- YHg in Pm-3m: r2SCAN r2SCAN resistivity of a square wire of width 8 nm at 300 K 43.4 uOhm cm
- marcasite-type nickel diantimonide: r²SCAN+rVV10 net spin moment 0.00 μB/atom